{"formula": "tetragonal niobium phosphide (001)/cubic strontium titanate (110) stack", "xc": "r²SCAN+rVV10", "smallest cross-interface atomic separation [angstrom]": 1.94}
{"formula": "cubic LaPt₂(110)/cubic iridium triantimonide (110) stack", "xc": "r²SCAN+rVV10", "smallest cross-interface atomic separation [angstrom]": 2.62}
{"formula": "cubic aluminum(100)/rhombohedral boron suboxide (10-11) stack", "xc": "r²SCAN+rVV10", "smallest cross-interface atomic separation [angstrom]": 1.86, "interface dipole [eV]": -0.491}
{"formula": "cubic sodium(111)/hexagonal lithium niobite (0001) stack", "xc": "r²SCAN+rVV10", "smallest cross-interface atomic separation [angstrom]": 2.31, "interface dipole [eV]": 1.78}
{"formula": "tetragonal dimolybdenum nitride (001)/tetragonal iron trigallide (001) stack", "xc": "r²SCAN+rVV10", "smallest cross-interface atomic separation [angstrom]": 2.04, "interface dipole [eV]": -0.27}
{"formula": "cubic Pd₃Sn(100)/cubic gallium antimonide (100) stack", "xc": "r²SCAN+rVV10", "smallest cross-interface atomic separation [angstrom]": 2.42}
{"formula": "monoclinic Ir₄Si₅(001)/monoclinic yttrium tantalate (010) stack", "xc": "r²SCAN+rVV10", "smallest cross-interface atomic separation [angstrom]": 1.78, "interface dipole [eV]": 0.950}
{"formula": "tetragonal tantalum dioxide (100)/cubic gallium arsenide (110) stack", "xc": "r²SCAN+rVV10", "smallest cross-interface atomic separation [angstrom]": 1.98}
{"formula": "orthorhombic Ru₂Si(010)/cubic indium arsenide (110) stack", "xc": "r²SCAN+rVV10", "smallest cross-interface atomic separation [angstrom]": 2.38, "interface dipole [eV]": 0.710}
{"formula": "tantalum nitride (11-20) (P-62m)/cubic titanium carbide (100) stack", "xc": "r²SCAN+rVV10", "smallest cross-interface atomic separation [angstrom]": 1.42}
{"formula": "cubic copper(111)/tetragonal BaZrN₂(001) stack, fit 2", "xc": "r²SCAN+rVV10", "smallest cross-interface atomic separation [angstrom]": 3.19, "interface dipole [eV]": 2.62}
{"formula": "trigonal platinum diselenide (0001)/rhombohedral bismuth telluride (0001) stack", "xc": "r²SCAN+rVV10", "smallest cross-interface atomic separation [angstrom]": 3.47}
{"formula": "orthorhombic Ti₉Se₂(010)/orthorhombic zirconium(IV) nitride (100) stack", "xc": "r²SCAN+rVV10", "smallest cross-interface atomic separation [angstrom]": 1.92, "interface dipole [eV]": 0.49}
{"formula": "hexagonal cobalt(10-11)/tetragonal silver aluminum telluride (110) stack", "xc": "r²SCAN+rVV10", "smallest cross-interface atomic separation [angstrom]": 2.38, "interface dipole [eV]": 0.52}
{"formula": "hexagonal lutetium(10-10)/cubic zinc sulfide (100) stack", "xc": "r²SCAN+rVV10", "smallest cross-interface atomic separation [angstrom]": 2.62, "interface dipole [eV]": -2.42}
{"formula": "rhombohedral lanthanum aluminate (01-12)/tetragonal Na₂HgO₂(001) stack", "xc": "r²SCAN+rVV10", "smallest cross-interface atomic separation [angstrom]": 2.11}
{"formula": "cubic cobalt monosilicide (111)/rhombohedral molybdenum disulfide (0001) stack", "xc": "r²SCAN+rVV10", "smallest cross-interface atomic separation [angstrom]": 2.21, "interface dipole [eV]": -0.134}
{"formula": "tetragonal platinum manganese (001)/cubic calcium selenide (100) stack", "xc": "r²SCAN+rVV10", "smallest cross-interface atomic separation [angstrom]": 2.83, "interface dipole [eV]": 1.75}
{"formula": "orthorhombic dimolybdenum carbide (010)/trigonal silica(10-10) stack", "xc": "r²SCAN+rVV10", "smallest cross-interface atomic separation [angstrom]": 1.83}
{"formula": "tetragonal VNi₃(001)/cubic ruthenium monosilicide (100) stack", "xc": "r²SCAN+rVV10", "smallest cross-interface atomic separation [angstrom]": 2.30, "interface dipole [eV]": 0.12}
{"formula": "tetragonal trinickel phosphide (110)/cubic TiPtSn(110) stack", "xc": "r²SCAN+rVV10", "smallest cross-interface atomic separation [angstrom]": 2.43, "interface dipole [eV]": 0.417}
{"formula": "tetragonal NbPd₃(001)/orthorhombic silver copper sulfide (010) stack", "xc": "r²SCAN+rVV10", "smallest cross-interface atomic separation [angstrom]": 2.38, "interface dipole [eV]": 0.15}
{"formula": "cubic triiron silicide (110)/tetragonal AlGaAs₂(100) [zincblende (110)] stack", "xc": "r²SCAN+rVV10", "smallest cross-interface atomic separation [angstrom]": 2.40, "interface dipole [eV]": 0.63}
{"formula": "P6/mmm ThNi2(10-11) on I4/mmm Sr2ZnN2(110)", "xc": "r²SCAN+rVV10", "smallest cross-interface atomic separation [angstrom]": 1.87, "interface dipole [eV]": 1.07}
{"formula": "hexagonal niobium diselenide (0001)/orthorhombic calcium orthogermanate (101) stack", "xc": "r²SCAN+rVV10", "smallest cross-interface atomic separation [angstrom]": 2.96, "interface dipole [eV]": 1.29}
{"formula": "orthorhombic FeAl₃Si₂(100)/monoclinic zirconia(110) stack", "xc": "r²SCAN+rVV10", "smallest cross-interface atomic separation [angstrom]": 1.78, "interface dipole [eV]": 1.62}
{"formula": "tetragonal Hf₃Te₂(001)/orthorhombic Sr₃SiO(010) stack", "xc": "r²SCAN+rVV10", "smallest cross-interface atomic separation [angstrom]": 3.28, "interface dipole [eV]": 1.56}
{"formula": "cubic niobium-tin(100)/titanium dioxide (112) (I4₁/amd) stack", "xc": "r²SCAN+rVV10", "smallest cross-interface atomic separation [angstrom]": 2.08, "interface dipole [eV]": -1.62}
{"formula": "hexagonal LaZn₅(11-21)/orthorhombic SrCaSi(100) stack", "xc": "r²SCAN+rVV10", "smallest cross-interface atomic separation [angstrom]": 2.57, "interface dipole [eV]": 1.92}
{"formula": "Pbam Ti9Se2(010) on R-3m RbLaSe2(10-11)", "xc": "r²SCAN+rVV10", "smallest cross-interface atomic separation [angstrom]": 2.51, "interface dipole [eV]": 1.87}
{"formula": "cubic gold(100)/tetragonal Rb₂HgO₂(001) stack, fit 2", "xc": "r²SCAN+rVV10", "smallest cross-interface atomic separation [angstrom]": 3.40, "interface dipole [eV]": 2.23}
{"formula": "orthorhombic AuSn₄(001)/trigonal titanium disulfide (0001) stack", "xc": "r²SCAN+rVV10", "smallest cross-interface atomic separation [angstrom]": 2.60, "interface dipole [eV]": -1.65}